Calculated properties

compound & space group & theory & net magnetic moment [μB/formula unit] \\
\hline
Ru3Pt3Ga & P63/m & r2SCAN meta-GGA & 0.00 \\
LuPt$_{2}$ & Fd-3m, #227 & r2SCAN meta-GGA & 0.00 \\
Bi$_{2}$O$_{5}$Sr$_{2}$ & P2$_{1}$/m, #11 & HSE06 hybrid DFT & 0.00 \\
La$_{5}$Si$_{3}$ & I4/mcm, #140 & vdW-DF2 & 0.00 \\